Calculated properties

* PrPS4 (space group I41/acd, No. 142): DFT-r2SCAN electrons per atom (filled shells, Pr 5d) 1.7, electrons per atom (filled shells, P 3p) 2.8, electrons per atom (filled shells, S 3p) 4.6, band centre from the valence band top (filled shells, S 3p) -2.07 eV